Computed values

Within r2SCAN, BeB2O4 (Pc, No. 7) is found to have a volume of the unit cell of 98.28 Å³, a number of formula units Z of 2 and a volume per atom of 7.020 Å³.
BiBa2I (R-3m, No. 166) was studied in r2SCAN+rVV10, where its unit cell volume (hexagonal axes) equals 553.0 Å³ and its number of atoms in the cell equals 12.